PtPb₃SeTe₃ [R3m] by SevenNet-l3i5 (machine-learned potential) (remark: doubtful: it relaxed to a cell whose proportions differ from the given one's by over 8%) => volume of the unit cell (hexagonal axes) 712.2 Å³, number of formula units Z 3
Fe2CoPdNi4 [Pmmm] by PBEsol => conventional cell volume 89.62 Å³, number of atoms in the cell 8
Ca₂NiRh [Immm] by r2SCAN+rVV10 => cell volume (Z = 2) 153.6 Å³, volume per atom 19.20 Å³
VIr₃ [P6₃/mmc] by MACE-MPA-0 (machine-learned potential) => unit cell volume (8 atoms) 112.3 Å³, volume per atom 14.03 Å³
K₂GaInO₄ [P2/m] by r2SCAN+rVV10 => volume of the unit cell 105.1 Å³, number of atoms in the cell 8
Ag2Al5 [C2/m] by PBEsol => unit-cell volume 230.1 Å³, number of formula units Z 2
AuGeN [P21/m] by r²SCAN => unit-cell volume 468.9 Å³, number of atoms in the cell 30
In₃AlP₂As₂ [C2] by HSE06 => unit cell volume 408.6 Å³, number of atoms in the cell 16
Nb6AlSn [Pm-3] by PET-MAD-S 1.6 (machine-learned potential) => cell volume 145.5 Å³, number of formula units Z 1, volume per atom 18.19 Å³
Sn2SiS2Se4 [P3m1] by rVV10 => unit cell volume 218.4 Å³, number of formula units Z 1, volume per atom 24.26 Å³
RbAgS [P6₃/mmc] by r2SCAN+rVV10 => volume of the conventional unit cell 157.7 Å³, number of formula units Z 2, volume per atom 26.28 Å³
Zn6Al [P4/nbm] by r²SCAN => cell volume V 217.7 Å³, number of formula units Z 2
Ba2NiO4 [Pmn21] by r2SCAN+U => volume of the unit cell (28 atoms) 462.6 Å³
TaAu₅ [C2/m] by PET-OMAD-S (machine-learned potential) => unit cell volume (12 atoms) 204.6 Å³
CsCl-type YAu by PBEsol => volume of the conventional unit cell (Z = 1) 44.74 Å³
ZrMo₃S₈ [Imm2] by rev-vdW-DF2 => unit cell volume (24 atoms) 449.0 Å³